Calculations on a two-dimensional crystal of F3OOs (#63) (2L) with rev-vdW-DF2 yield a WF of 7.93 eV. Calculations on AsB2Cr5 (#140) with r2SCAN yield a boron electric field gradient (V_zz) of 0.47 ×10²¹ V/m², an asymmetry parameter of the electric field gradient at B of 0.53, an absolute value of the nuclear quadrupole coupling constant of boron of 0.458 MHz, a highest B NQR frequency of 0.240 MHz, an arsenic electric field gradient (V_zz) of 7.05 ×10²¹ V/m² and an asymmetry parameter of the electric field gradient at As of 0.00.